Simulation summary

KCd$_4$As$_3$ [R$\bar{3}$m] was studied in r²SCAN+rVV10, where its optical absorption per unit volume of a small spherical particle in water between 400 and 700 nm equals 7.7 μm²/μm³ and its optical absorption per unit volume of a small spherical particle in water between 700 and 1350 nm equals 2.2 μm²/μm³.
Within r2SCAN, Pd$_2$InO$_4$ [I4$_1$/a] is found to have an optical absorption per unit volume of a small spherical particle in water between 400 and 700 nm of 7.5 μm²/μm³ and an optical absorption per unit volume of a small spherical particle in water between 700 and 1350 nm of 13 μm²/μm³.